| Crystal | Symmetry | Theory | Unscreened plasma energy of free electrons [eV] | Least unscreened plasma energy over polarisations [eV] | Lowest plasmon [eV] | Sunlight absorbed by an opaque piece [%] | Daylight through a 10 nm film [%] | Width of hyperbolic range [eV] |
|---|---|---|---|---|---|---|---|---|
| Pt5SiSb | P4/mmm | r²SCAN | 3.78 | 3.39 | 20.44 | 41 | 15 | 0.00 |